Simulation summary

| Crystal | Space group | Functional | Result |
|---|---|---|---|
| CaScRh2 | P4/mmm | r²SCAN | resistivity times mean free path along worst axis 14.0 ×10⁻¹⁶ Ω m² |
| Ti3MoMn4 | P4/mmm | r²SCAN | resistivity times mean free path along worst axis 47.0 ×10⁻¹⁶ Ω m² |
| LaAu2Al4 | Pnma | r²SCAN | resistivity times mean free path along worst axis 64.3 ×10⁻¹⁶ Ω m² |
| Pd4PtCu | P2/m | r²SCAN | resistivity times mean free path along worst axis 11.1 ×10⁻¹⁶ Ω m²; spin polarisation of current -1 % |